{"compound": "SrZn2Ti2O7", "space_group": "Imm2", "method": "r2SCAN meta-GGA", "strongest infrared line [cm-1]": 318, "strongest infrared line's intensity [km/mol]": 3760, "total infrared intensity [km/mol]": 13690, "highest polar longitudinal frequency [cm-1]": 816}
{"compound": "tetragonal TiPtO4", "space_group": "I4_1md, tetragonal", "system": "for T = 300 K", "method": "r2SCAN meta-GGA", "frequency below which heat is carried (50%) [cm-1]": 77, "frequency below which heat is carried (90%) [cm-1]": 181}
{"compound": "tetragonal GaNbMn2", "space_group": "P4/mmm, tetragonal", "method": "r2SCAN meta-GGA", "states at the Fermi level [per eV per atom]": 0.61}
{"compound": "tetragonal Ni2CaSi2", "space_group": "I4/mmm, tetragonal", "system": "(001) slab, Ca termination above Si", "method": "r2SCAN meta-GGA", "work function [eV]": 2.54}
{"compound": "hexagonal Ru5W", "space_group": "P-62m, hexagonal", "method": "DFT (PBEsol)", "lowest optical phonon at the zone centre (negative if imaginary) [cm⁻¹]": 143.5}
{"compound": "orthorhombic ZnCaSrSbAs", "space_group": "Cmc2_1, orthorhombic", "method": "r2SCAN+rVV10 shifted to the HSE06 gap", "refractive index at long wavelengths": 3.16, "electronic permittivity": 9.96, "refractive index at 589 nm": 3.64, "birefringence at long wavelengths": 0.043, "birefringence at 589 nm": 0.126, "onset of direct absorption at 1 per μm [eV]": 1.25}
{"compound": "tetragonal Al2BaTe4", "space_group": "I422, tetragonal", "method": "r2SCAN+rVV10 and r2SCAN", "remark": "signs depend on the cell's orientation", "piezoelectric stress coefficient (e14) [C/m²]": -0.09}
{"compound": "rhombohedral TaLaCa2O6", "space_group": "R-3, rhombohedral", "method": "DFT (PBEsol)", "calculated smallest direct gap [eV]": 4.053}